Simulation summary

DFT-r2SCAN predicts that monoclinic Sc4SeS5 (space group C2/m) has a net magnetic moment of 0.00 μB per formula unit.